r²SCAN+rVV10 predicts that Ba1 Ge1 Hg1 S4 [Ama2] has an energy above the hull (EAH) of 0.0 meV per atom, a cohesive energy of the solid of 3.81 eV/atom, a D$_{calc}$ of 4.83 g/cm³ and a formation energy with SOC of -1.046 eV/atom.

r²SCAN gives F6 K3 Lu1 [C2/m] an energy above the hull (EAH) of 23 meV per atom, a cohesive energy of the solid of 4.77 eV/atom and a D$_{calc}$ of 3.66 g/cm³.

r²SCAN+rVV10 predicts that Cd2 I6 Mg1 [C2/m] has an energy above the hull (EAH) of 3 meV per atom, a cohesive energy of the solid of 2.34 eV/atom, a D$_{calc}$ of 5.25 g/cm³ and a formation energy with SOC of -0.862 eV/atom.

r²SCAN+rVV10 gives As2 Rb2 V1 [Ibam] an energy above the hull (EAH) of 0.0 meV per atom, a cohesive energy of the solid of 3.19 eV/atom and a D$_{calc}$ of 3.86 g/cm³.